| compound | symmetry | theory | result |
|---|---|---|---|
| tetragonal Ca3Ir | #136 | r2SCAN | volume of the conventional unit cell 473.8 Å³; number of atoms in the cell 16 |
| hexagonal LaAgLi | #187 | PBE | unit cell volume 74.70 Å³; number of formula units Z 1; volume per atom 24.90 Å³ |
| MoO3-II | #11 | rev-vdW-DF2 | volume of the conventional unit cell 102.1 Å³; number of formula units Z 2; volume per atom 12.76 Å³ |
| B1 LiCl | - | PET-OMat-S (machine-learned potential) | volume of the unit cell 136.0 Å³; number of formula units Z 4 |